{"formula": "BiInSe3", "sg": "No. 150", "xc": "r²SCAN+rVV10", "cell volume V (Z = 14) [Å³]": 1982}
{"formula": "TiCoGe2", "sg": "No. 129", "xc": "DFT-PBEsol", "unit cell volume [Å³]": 112.2, "number of formula units Z": 2, "volume per atom [Å³]": 14.03}
{"formula": "copper(II) selenide", "sg": "No. 129", "xc": "PBE+D3(BJ)", "volume of the conventional unit cell [Å³]": 72.24, "number of formula units Z": 2}
{"formula": "A15 Ta3Si", "sg": "Pm-3n", "xc": "r²SCAN+D3(BJ)-ATM+SOC", "cell volume V [Å³]": 131.3, "number of formula units Z": 2}
{"formula": "MgCd3Se2S2", "sg": "No. 6", "xc": "MACE-MPA-0+D3(BJ) (machine-learned potential)", "cell volume [Å³]": 210.8, "number of formula units Z": 1}
{"formula": "KTlH2F4", "sg": "No. 97", "xc": "mBEEF", "volume of the unit cell [Å³]": 239.5, "number of formula units Z": 2}
{"formula": "rutile tin dioxide", "xc": "rev-vdW-DF2", "volume of the conventional unit cell [Å³]": 74.16, "number of formula units Z": 2}
{"formula": "L-Mg2NF", "xc": "DFT-r2SCAN", "volume of the unit cell [Å³]": 174.2, "number of formula units Z": 4}
{"formula": "HfPb2GeO8", "sg": "Cmm2", "xc": "PET-OMAD-S (machine-learned potential)", "cell volume (Z = 2) [Å³]": 298.6, "volume per atom [Å³]": 12.44}
{"formula": "stannite copper cadmium tin selenide", "xc": "r²SCAN+D3", "volume of the unit cell (Z = 2) [Å³]": 385.9}
{"formula": "Mn6SiB2", "sg": "No. 71", "xc": "DFT-r2SCAN", "unit cell volume (36 atoms) [Å³]": 378.0}
{"formula": "Ba5AgSi2", "sg": "No. 140", "xc": "DFT-r2SCAN", "unit cell volume [Å³]": 1265, "number of formula units Z": 4}
{"formula": "Ga3B2NAs4", "sg": "No. 160", "xc": "SOGGA", "cell volume V (hexagonal axes) [Å³]": 491.9, "number of formula units Z": 3}
{"formula": "Pb2SnS3", "sg": "No. 164", "xc": "DFT-PBEsol", "unit cell volume [Å³]": 150.3, "number of atoms in the cell": 6}
{"formula": "MnCoB", "sg": "No. 62", "xc": "DFT-r2SCAN", "cell volume (Z = 4) [Å³]": 114.4}
{"formula": "HfFeCd4", "sg": "No. 216", "xc": "DFT-r2SCAN", "remark": "not the ground state", "volume of the unit cell (Z = 4) [Å³]": 479.8, "volume per atom [Å³]": 19.99}
{"formula": "Si", "sg": "R-3m", "xc": "DFT-r2SCAN", "unit cell volume (hexagonal axes) [Å³]": 124.7, "number of atoms in the cell": 9, "volume per atom [Å³]": 13.85}
{"formula": "SiPN3", "sg": "No. 4", "xc": "DFT-HSE06", "cell volume V [Å³]": 112.0, "number of formula units Z": 2}
{"formula": "AuAlSe2", "sg": "No. 5", "xc": "r²SCAN+rVV10", "unit-cell volume [Å³]": 387.4, "number of formula units Z": 4}
{"formula": "Ti5Ni15B", "sg": "P4/mmm", "xc": "DFT-PBE", "unit cell volume (Z = 1) [Å³]": 244.2, "volume per atom [Å³]": 11.63}
{"formula": "Cs4PdPtH4", "sg": "Cmmm", "xc": "mBEEF", "conventional cell volume [Å³]": 577.7, "number of atoms in the cell": 20, "volume per atom [Å³]": 28.89}
{"formula": "HfZr2Au", "sg": "No. 123", "xc": "HISS", "cell volume V (4 atoms) [Å³]": 86.04}
{"formula": "chromium(II) orthosilicate", "sg": "No. 70", "xc": "vdW-DF2", "unit cell volume [Å³]": 660.2, "number of formula units Z": 8}
{"formula": "LiBe2AlTe4", "sg": "No. 121", "xc": "r²SCAN+rVV10", "cell volume [Å³]": 409.1, "number of formula units Z": 2}